First-principles data

La$_{2}$AuO$_{2}$ (space group I4/mmm); DFT (r2SCAN); density of states within about 0.2 eV of the Fermi level: 0.297 states/eV per atom; Drude plasma energy (mean over directions): 3.242 eV; Drude plasma energy (in the basal plane): 3.957 eV; Drude plasma energy (along c): 0.462 eV; resistivity times mean free path, ρλ (mean over directions): 26.01 10⁻¹⁶ Ω m²; resistivity times mean free path, ρλ (in the basal plane): 17.45 10⁻¹⁶ Ω m²
BaPd$_{5}$P$_{3}$(131) surface (space group Cmcm); DFT (r2SCAN); surface energy: 0.95 J/m²
YPd$_{4}$Al$_{8}$ (space group I4/mmm); DFT (r2SCAN); unscreened plasma energy of free electrons: 4.74 eV; least unscreened plasma energy over polarisations: 4.43 eV; lowest plasmon: 16.52 eV; plasmonic quality −ε1/ε2 at 633 nm: 0.18; sunlight absorbed by an opaque piece: 40 %; daylight through a 10 nm film: 26 %
Na3Bi2MnS6 (space group C2/m); hybrid DFT (HSE06); calculated band gap: 0.50 eV
MgHf3C2N2 (space group R-3m); DFT (r2SCAN); formation energy: -1.36 eV per atom
anti-K2NiF4-type Ca$_{4}$P$_{2}$O; DFT (r2SCAN); mean linear thermal expansion (100 K): 10.3 ppm/K; mean linear thermal expansion (200 K): 14.2 ppm/K; mean linear thermal expansion (300 K): 15.4 ppm/K; mean linear thermal expansion (400 K): 16.0 ppm/K; mean linear thermal expansion (500 K): 16.3 ppm/K; mean linear thermal expansion (700 K): 16.5 ppm/K
Ac$_{4}$O$_{2}$S$_{3}$F$_{2}$ (space group P$\bar{3}$m1), at T = 600 K; DFT (r2SCAN); cubic forces at classical thermal displacements percent of harmonic: 21; four phonon percent of heat carrying phonons scattering: 9; tunnelling percent of conductivity: 9
ScNbGe (space group P4/nmm); DFT (r2SCAN); mean Bader basin volume (Sc): 12.3 Å³; mean Bader basin volume (Nb): 17.4 Å³; mean Bader basin volume (Ge): 27.4 Å³